{"formula": "monoclinic lanthanum yttrium oxide", "sg": "P2_1/m", "xc": "PBE", "cell volume V [Å³]": 151.6, "number of formula units Z": 2, "volume per atom [Å³]": 15.16}
{"formula": "monoclinic bismuth sulfobromide", "sg": "P2_1/m", "xc": "rVV10", "unit cell volume [Å³]": 184.3, "number of atoms in the cell": 6}
{"formula": "monoclinic scandium dioxide", "sg": "C2/m", "xc": "r2SCAN", "unit cell volume [Å³]": 126.4, "number of atoms in the cell": 12, "volume per atom [Å³]": 10.53}
{"formula": "rhombohedral Rb7Ga(BF4)Br7", "sg": "R3m", "xc": "r2SCAN+rVV10", "unit cell volume (hexagonal axes) [Å³]": 1911, "number of formula units Z": 3}
{"formula": "orthorhombic HfTaAl", "sg": "Ima2", "xc": "PBEsol", "cell volume V (12 atoms) [Å³]": 217.9}
{"formula": "cubic Ta3SiN4", "sg": "Pm-3m", "xc": "r2SCAN", "cell volume (8 atoms) [Å³]": 84.72, "volume per atom [Å³]": 10.59}
{"formula": "β-YAl3", "sg": "R-3m", "xc": "r2SCAN", "volume of the unit cell (hexagonal axes, Z = 9) [Å³]": 699.5}
{"formula": "monoclinic MgV8O9", "sg": "C2/m", "xc": "r2SCAN", "unit cell volume (Z = 2) [Å³]": 351.0, "volume per atom [Å³]": 9.750}
{"formula": "InGaSb2", "sg": "P4/mmm", "xc": "PBEsol", "cell volume [Å³]": 102.0, "number of formula units Z": 1}
{"formula": "orthorhombic HgCdSBr", "sg": "Cmmm", "xc": "r2SCAN", "unit cell volume [Å³]": 888.0, "number of atoms in the cell": 32, "volume per atom [Å³]": 27.75}
{"formula": "orthorhombic YSc2Hf3Ir6", "sg": "Immm", "xc": "r2SCAN", "volume of the unit cell (Z = 2) [Å³]": 419.8}
{"formula": "rhombohedral antimony", "sg": "R-3m", "xc": "rev-vdW-DF2", "unit cell volume (hexagonal axes) [Å³]": 89.05, "number of atoms in the cell": 3}
{"formula": "monoclinic InGaSe3", "sg": "Cc", "xc": "r2SCAN+D3(BJ)-ATM", "volume of the unit cell [Å³]": 539.0, "number of formula units Z": 4}
{"formula": "AgCo7Ge8Te8", "sg": "P1", "xc": "r2SCAN", "unit cell volume (Z = 1) [Å³]": 444.5, "volume per atom [Å³]": 18.52}
{"formula": "tetragonal SnPbTe2", "sg": "P4/mmm", "xc": "HSE06", "volume of the conventional unit cell [Å³]": 133.5, "number of atoms in the cell": 4}
{"formula": "orthorhombic HfSi2GeO8", "sg": "Cmm2", "xc": "SevenNet-l3i5 (machine-learned potential)", "conventional cell volume (Z = 2) [Å³]": 229.3, "volume per atom [Å³]": 9.556}
{"formula": "tetragonal gallium(III) selenide", "sg": "I4_1md", "xc": "r2SCAN+SOC", "conventional cell volume [Å³]": 563.3, "number of formula units Z": 4}
{"formula": "tetragonal Hf5Fe4Ga", "sg": "P4/mmm", "xc": "PET-OMat-S (machine-learned potential)", "volume of the conventional unit cell (10 atoms) [Å³]": 160.7}
{"formula": "cubic Co7Al", "sg": "Fm-3m", "xc": "r2SCAN", "unit cell volume [Å³]": 355.3, "number of atoms in the cell": 32}
{"formula": "Hf3Co2Ni2Si5", "sg": "Pmm2", "xc": "r2SCAN", "cell volume V [Å³]": 182.0, "number of formula units Z": 1}
{"formula": "rhombohedral Ga4Al2PSb5", "sg": "R3", "xc": "PET-OMat-S (machine-learned potential)", "volume of the conventional unit cell (hexagonal axes, Z = 3) [Å³]": 1024, "volume per atom [Å³]": 28.45}
{"formula": "orthorhombic VMoRu6", "sg": "Amm2", "xc": "PBEsol", "volume of the unit cell (16 atoms) [Å³]": 216.4}
{"formula": "tetragonal KLaTi2O6", "sg": "I-42m", "xc": "PBEsol", "conventional cell volume (Z = 2) [Å³]": 235.1, "volume per atom [Å³]": 11.76}
{"formula": "AgSn4", "sg": "Ccce", "xc": "LDA", "cell volume V [Å³]": 492.1, "number of atoms in the cell": 20}